Simulation summary

[r2SCAN meta-GGA] K2Pb2S3 (I2_13): net spin moment = 0.00 μ_B/atom
[r2SCAN meta-GGA] Sr3Tm4O9 (R3) (remark: 4f moments left out): net spin moment = 0.00 μ_B/atom
[r2SCAN meta-GGA] InNb2O5 (Cmmm): net spin moment = 0.00 μ_B/atom
[r2SCAN+D4] Au4SeS (P-43m): net spin moment = 0.00 μ_B/atom
[r2SCAN meta-GGA] SrPt3Ge2 (P6/mmm): net spin moment = 0.00 μ_B/atom
[r2SCAN+rVV10] Gd(OH)S (P6_3mc): net spin moment = 0.00 μ_B/atom
[r2SCAN+rVV10] C2I (Pmma): net spin moment = 0.00 μ_B/atom
[DFT-LDA] LaZn2 (Fd-3m): net spin moment = 0.00 μ_B/atom
[HSE06 hybrid DFT] thorium(IV) nitride (R-3m): net spin moment = 0.00 μ_B/atom
[r2SCAN meta-GGA] ReNi (Pmma): net spin moment = 0.00 μ_B/atom
[r2SCAN meta-GGA] ordered Zr0.5Ti0.5As (P6_3mc): net spin moment = 0.00 μ_B/atom
[r2SCAN meta-GGA] Re2Ir (Pnma): net spin moment = 0.00 μ_B/atom
[r2SCAN meta-GGA] NaLu5S8 (C2/m): net spin moment = 0.00 μ_B/atom
[r2SCAN meta-GGA] KCu2F5 (C2/c): net spin moment = 0.00 μ_B/atom
[r2SCAN meta-GGA] LaYAl2O6 (Pmn21): net spin moment = 0.00 μ_B/atom
[r2SCAN meta-GGA] Hg2Mo2O7 (P-1): net spin moment = 0.00 μ_B/atom
[HSE06 hybrid DFT] Ca5Sb3H (I4/mcm): net spin moment = 0.00 μ_B/atom
[optB86b-vdW] zinc blende mercury oxide: net spin moment = 0.00 μ_B/atom
[DFT (PBE)] Y2MgAu2 (P4/mbm): net spin moment = 0.00 μ_B/atom
[DFT (PBE)] SrZnGe (P6_3/mmc): net spin moment = 0.00 μ_B/atom
[vdW-DF-cx] RhCo (R-3m): net spin moment = 1.11 μ_B/atom
[r2SCAN+rVV10] sodium iodide (P6_3/mmc): net spin moment = 0.00 μ_B/atom
[r2SCAN meta-GGA] Ca2Pd3Zn14 (R-3m): net spin moment = 0.00 μ_B/atom
[r2SCAN meta-GGA] LiBiTe2 (R-3m): net spin moment = 0.00 μ_B/atom